Calculated properties

Task: estimate the r²SCAN+rVV10 result for Ta2AuSe6 (space group C2/m).
Answer: elastic constant (C44) 18.8 GPa, elastic constant (C55) 13.7 GPa, elastic constant (C66) 8.5 GPa, elastic constant (C15) 4.4 GPa, elastic constant (C25) 2.7 GPa and elastic constant (C35) 12.9 GPa

Task: estimate the r²SCAN result for Ir2La2Si2C (space group C2/m).
Answer: elastic constant (C46) 5.1 GPa

Q: What does r²SCAN give for Cu5AgZn6 (space group Cmmm)?
A: The elastic constant (C11) is 177 GPa, the elastic constant (C12) is 82.5 GPa, the elastic constant (C13) is 127 GPa, the elastic constant (C22) is 176 GPa, the elastic constant (C23) is 124 GPa and the elastic constant (C33) is 132 GPa.

Task: estimate the r²SCAN result for Pt3Pd2 (space group I4/mmm).
Answer: elastic constant (C11) 343 GPa, elastic constant (C12) 157 GPa, elastic constant (C13) 198 GPa, elastic constant (C33) 279 GPa, elastic constant (C44) 76.8 GPa and elastic constant (C66) 40.5 GPa

Task: estimate the r²SCAN result for Ba7ScB6O18 (space group R-3).
Answer: elastic constant (C11) 87.9 GPa, elastic constant (C12) 33.6 GPa, elastic constant (C13) 50.8 GPa, elastic constant (C33) 127 GPa, elastic constant (C44) 28.6 GPa and elastic constant (C14) -4.2 GPa

Task: estimate the r²SCAN result for GaFe5Ti4 (space group P4/mmm).
Answer: elastic constant (C11) 367 GPa, elastic constant (C12) 78.4 GPa, elastic constant (C13) 81.8 GPa, elastic constant (C33) 365 GPa, elastic constant (C44) 92.0 GPa and elastic constant (C66) 105 GPa

Q: What does r²SCAN give for CrPd9Au2 (space group P4/mmm)?
A: The elastic constant (C11) is 212 GPa, the elastic constant (C12) is 156 GPa, the elastic constant (C13) is 155 GPa, the elastic constant (C33) is 210 GPa, the elastic constant (C44) is 67.1 GPa and the elastic constant (C66) is 78.2 GPa.

Q: What does r²SCAN+U give for Sr3Ga8Ti3O20 (space group P-1)?
A: The elastic constant (C11) is 170 GPa, the elastic constant (C12) is 71.0 GPa, the elastic constant (C13) is 69.9 GPa, the elastic constant (C22) is 142 GPa, the elastic constant (C23) is 78.2 GPa and the elastic constant (C33) is 160 GPa.

Q: What does r²SCAN+U and HSE06 give for V2TiO6 (space group Cm)?
A: The elastic constant (C11) is 208 GPa, the elastic constant (C12) is 90.5 GPa, the elastic constant (C13) is 99.5 GPa, the elastic constant (C22) is 357 GPa, the elastic constant (C23) is 108 GPa and the elastic constant (C33) is 308 GPa.

Task: estimate the r²SCAN result for NbCa2N3 (space group C2/c).
Answer: elastic constant (C46) -4.6 GPa

Task: estimate the r²SCAN result for Rh2AuSe4 (space group Fd-3m).
Answer: elastic constant (C11) 131 GPa, elastic constant (C12) 88.3 GPa and elastic constant (C44) 20.0 GPa

Q: What does r²SCAN give for Mn3WSc2 (space group C2/m)?
A: The elastic constant (C44) is 56.8 GPa, the elastic constant (C55) is 49.8 GPa, the elastic constant (C66) is 45.7 GPa, the elastic constant (C15) is -5.6 GPa, the elastic constant (C25) is -0.2 GPa and the elastic constant (C35) is 8.9 GPa.